## Si3 Sn1 (space group P-6m2, hexagonal), -0.5% uniaxial deformation along [0001]
LDA results
density of states within about 0.2 eV of the Fermi level: 0.109 states/eV per atom

## Ag5 Ba6 Sn1 (space group Immm, orthorhombic)
r²SCAN results
absorption of a small sphere in water (400 to 700 nm): 23 μm²/μm³
absorption of a small sphere in water (700 to 1350 nm): 11 μm²/μm³

## F1 Rh1 S1 (space group P3m1, trigonal)
r2SCAN+rVV10 results
rms displacement along one axis at 0 K (Rh): 0.034 Å
rms displacement along one axis at 0 K (S): 0.044 Å
rms displacement along one axis at 0 K (F): 0.062 Å

## In1 Pd5 (space group P-62m, hexagonal)
r²SCAN results
unscreened plasma energy of free electrons: 4.75 eV
least unscreened plasma energy over polarisations: 4.15 eV
plasmonic quality −ε1/ε2 at 633 nm: 0.45
sunlight absorbed by an opaque piece: 34 %
daylight through a 10 nm film: 25 %
width of hyperbolic range: 0.00 eV

## CaHgSn (space group P63/mmc)
SG4 results
volume: 25.7 Å³/atom

## P-4m2 AlGaAs2(001) [zincblende (100)] on Fm-3m Na2Se(111)
r2SCAN+rVV10 results
work of separation: 0.50 J/m²
shortest distance across: 2.43 Å
interface dipole: 1.80 eV

## Mg2 Sb3 Sr2 (space group C2/m, monoclinic)
r2SCAN+rVV10 and r2SCAN results
hole Frohlich coupling: 0.804
hole polaron binding: 17 meV
hole polaron mass: 0.56 m_e
mean longitudinal polar phonon: 21 meV

## H1 N6 P3 Sr1 (space group P2$_{1}$/c, monoclinic)
r²SCAN results
r2SCAN gap without the coupling: 4.98 eV

## Au1 H3 K1 (space group I4/mmm, tetragonal)
r2SCAN+rVV10 results
density: 5.76 g/cm³
energy above competing phases: 4 meV/atom
cohesive energy: 2.58 eV/atom

## CdI2-type HfSe$_{2}$
rev-vdW-DF2 results
remark: doubtful: two programs disagree under rev-vdW-DF2
lattice thermal conductivity along the c axis at 300 K: 2.254 W/(m K)

## Ga3 Mg1 Sc4 (space group R-3m, rhombohedral)
r²SCAN results
mean interband ε2 from 800 to 2500 nm: 18

## Al2 La1 (space group Imma, orthorhombic)
r²SCAN results
net magnetic moment: 0.21 μB/atom